Simulation summary

When C16H20N2O8 in P-1, No. 2 is calculated with r2SCAN+rVV10, the Vzz(N) is -8.49 ×10²¹ V/m², the electric field gradient asymmetry η at the nitrogen nucleus is 0.47, the N quadrupolar coupling magnitude is 4.20 MHz and the highest N NQR frequency is 3.64 MHz.